## CuAu-ordered Ga2AsP (space group P-4m2)
PBE+D3(BJ) results
volume of the conventional unit cell: 87.46 Å³
number of formula units Z: 1

## Te2AsPSe (space group C2/m, no. 12)
PET-OMAD-S+D3(BJ) (machine-learned potential) results
unit cell volume: 461.6 Å³
number of atoms in the cell: 20

## Ta2Al5Co (space group Cmmm, no. 65)
PET-OMat-S (machine-learned potential) results
remark: not the ground state
unit cell volume: 247.3 Å³
number of formula units Z: 2

## Sc2NiPd (space group P4/mmm, no. 123)
r2SCAN results
unit cell volume: 268.7 Å³
number of formula units Z: 4

## CuIn3As2Se2 (space group P-4m2)
PBEsol results
cell volume V (Z = 1): 209.4 Å³
volume per atom: 26.18 Å³

## MoRhPt (space group I4mm, no. 107)
r2SCAN results
cell volume (6 atoms): 88.46 Å³

## Hf3ZrCN3 (space group Pmm2)
PBE results
cell volume (8 atoms): 95.93 Å³

## K2NiRh2Se6 (space group C2/m, no. 12)
r2SCAN results
unit cell volume: 531.5 Å³
number of atoms in the cell: 22

## Zr35Ru (space group P-6m2, no. 187)
r2SCAN results
volume of the unit cell: 832.3 Å³
number of atoms in the cell: 36

## HfSi4C5 (space group P3m1)
optB88-vdW results
cell volume V (Z = 1): 114.8 Å³
volume per atom: 11.48 Å³

## tantalum arsenide (space group P-6m2, no. 187)
r2SCAN results
unit cell volume (Z = 1): 34.70 Å³
volume per atom: 17.35 Å³

## Pb2ZrTiO6 (space group P4mm)
PBEsol results
cell volume V: 134.2 Å³
number of atoms in the cell: 10

## Ra3GaO5 (space group I4/mcm)
r2SCAN results
volume of the unit cell: 668.9 Å³
number of atoms in the cell: 36
volume per atom: 18.58 Å³

## chalcopyrite copper aluminum disulfide (space group I-42d, no. 122)
PBEsol results
unit cell volume (16 atoms): 289.2 Å³

## ruthenium tetracarbonyl (space group Ibam, no. 72)
r2SCAN+rVV10 results
unit cell volume (Z = 4): 533.9 Å³
volume per atom: 14.83 Å³

## HgMgSeTe (space group R3m, no. 160)
RPBE results
unit cell volume (hexagonal axes): 402.9 Å³
number of formula units Z: 3